Simulation summary

Calculations on Ba2Cu2AmNbO8 (P4/mmm) with r²SCAN+U yield an absolute local spin moment on Cu including SOC of 0.52 μ_B and an absolute local spin moment on Am including SOC of 5.20 μ_B.
With r²SCAN, we obtain for intermetallic Y3Pt4Al4 (Immm) an unscreened free-electron (Drude) plasma energy of 3.77 eV, a lowest principal unscreened plasma frequency of 3.10 eV, a lowest-energy plasmon of 14.82 eV, a plasmonic figure of merit −ε′/ε″ at 633 nm of 0.35, a solar-weighted absorptance of an optically thick sample of 39 % and a T_vis of a 10 nm film of 32 %.
With r²SCAN, we obtain for G-phase Zr6Co7Al16 a Zr atomic magnetic moment μ(Zr) of 0.28 μ_B.
Calculations on Y4TeSe3 (P63/mmc) with r²SCAN+rVV10 yield a resistivity × MFP, worst axis of 48.5 ×10⁻¹⁶ Ω m².
Calculations on intermetallic Sc3NiPd2Ga3 (P-62m) with r²SCAN yield a DOS at the Fermi level of 0.87 per eV per atom.
With AFQMC on cohesion (against r²SCAN), we obtain for hexagonal Y2O2S (P-3m1) an AFQMC correction to the cohesive energy of 0.11 eV per atom.
With HSE, we obtain for a (10-1)-oriented surface of yttrium manganese chromium oxide (Y2MnCrO6) (P2_1/c) (top layer 2 O, then O, from the bulk band edges) a surface ionization potential of 5.9 eV.
Calculations on MnRhTe (F-43m) with GGA-PBEsol yield a magnetic moment per atom of 1.3 μ_B/atom.
With r²SCAN+rVV10, we obtain for amorphous Hf24.6Y10.5O64.9 (remark: a learned potential made the glass) a ρ of 8.22 g cm⁻³.
Calculations on free holes in aluminum fluoride (AlF3) (Im-3) with HSE06 with spin–orbit coupling (remark: The holes are so heavy that they may hop rather than move in bands, which the calculation assumes) yield a thermopower S with 1e+18 carriers/cm³ at 900 K of 903 μV K⁻¹, a thermopower S with 1e+19 carriers/cm³ at 900 K of 705 μV K⁻¹, a thermopower S with 1e+20 carriers/cm³ at 900 K of 507 μV K⁻¹ and a thermopower S with 1e+21 carriers/cm³ at 900 K of 308 μV K⁻¹.
With SevenNet-l3i5 (machine-learned potential), we obtain for intermetallic SrMgNi4Sn2 (R-3m) an E_f of -0.3 eV per atom.
Calculations on P substituting for N in titanium gallium nitride (Ti7GaN2) (Fm-3m) (1 in 8) with r²SCAN (remark: doubtful: the average over energy may be far from the value at the Fermi level itself, and can even change the other way) yield a density of states within about 0.4 eV of the Fermi energy of 0.836 states/eV per atom.